First-principles data

crystal	space group	case	theory	result
Ba₃Lu₄O₉	R3	+1.5% uniaxial strain along [1-100]	r²SCAN	lowest optical-branch frequency at the BZ center (negative for an imaginary mode) 34.71 cm-1; average ε_∞ 4.005; static refractive index n(0) averaged over directions 2.001
Ga3AlAs4	Cm	-	GGA-PBEsol	lowest optical-branch frequency at the BZ center (negative for an imaginary mode) 50.09 cm-1